SrCaMgH6 (P3m1) by PET-MAD-S 1.6 (machine-learned potential) → elastic stiffness c44 41.02 GPa, Poisson's ratio from the Hill-averaged bulk and shear moduli 0.206, polycrystalline longitudinal sound velocity 6.079 km s⁻¹, shear sound speed (polycrystalline) 3.697 km s⁻¹, θ_D from elastic constants 542.6 K
BaSc2Te4 (Pnma, orthorhombic), point defect La_{Ba}, in the growth that favours it most by r2SCAN+rVV10 with HSE06 band edges → formation energy in the +1 charge state with the Fermi level at the valence band maximum -0.87 eV, formation energy in the 0 charge state with the Fermi level at the valence band maximum 0.15 eV
NaMn(CO3)2 (P-1) by r2SCAN+U → mean atomic volume 10.4 Å³ per atom
AgAuBaGeSe4 (C2, monoclinic) by r2SCAN+rVV10 → elastic stiffness constant C11 75.7 GPa, elastic stiffness constant C12 26.1 GPa, elastic stiffness constant C13 32.3 GPa, elastic stiffness constant C22 45.1 GPa, elastic stiffness constant C23 25.2 GPa, elastic stiffness constant C33 66.4 GPa
BrRhTe (P3m1, trigonal) by r2SCAN+rVV10 → E above hull 5 meV atom⁻¹, E_coh 3.80 eV atom⁻¹, crystallographic density D_x 6.83 g/cc, SOC-corrected formation energy -0.524 eV atom⁻¹
BaSn2O3 (C2/c), (010) surface, ending in 2 Sn over 2 O by DFT (r2SCAN) → computed E_g,surf 1.07 eV
Ga2AlP2As (I-4m2), -2.25% biaxial strain in the (001) plane by DFT (r2SCAN) → mean atomic volume 20.6 Å³ per atom
Be3Se4Zn (P-43m, cubic), point defect V_{Be}, in the growth that favours it most by r2SCAN with HSE06 band edges → formation energy ΔE_f with the Fermi level at the center of the bandgap 0.25 eV
BiIn2Te(10-14) slab (R-3m, rhombohedral) by DFT (r2SCAN) → γ_surf 0.24 J/m^2
AlFeO5P (P2_1/c, monoclinic) by r2SCAN+U → percent expansion of the a axis for 1% volume expansion 0.24, relative change in lattice constant b (%) for a volume expansion of 1% 0.37, axial strain ε_c (%) at a volume strain of 1% 0.41
Eu2GeI6 (P-31m) by r2SCAN+rVV10 → conduction-band effective mass parallel to the ab plane 1.0 m0, c-axis electron effective mass 0.89 m0
AlCa2ScSe5 (Cmc2_1, orthorhombic) by DFT (r2SCAN) → mean Bader charge on calcium atoms 1.54 e, mean Bader charge on scandium atoms 1.81 e, mean Bader charge on aluminum atoms 2.23 e, mean Bader charge on selenium atoms -1.42 e